When trigonal BiCs4Dy2PrS7Se [P3m1] is calculated with r²SCAN (remark: 4f moments left out), the net magnetic moment is 0.00 μB per formula unit.

We ran HSEsol on tetragonal CoGe2NiSc [I-4m2] (remark: another spin order may be lower) and found that its magnetic moment is 1.51 μB/formula unit.

When monoclinic FeLuO3 [Cc] is calculated with PBE+U, the magnetic moment per formula unit is 0.00 μB.

We ran r2SCAN+rVV10 on rhombohedral FeMn3S6 [R-3] and found that its total spin moment per formula unit is 7.0 μB.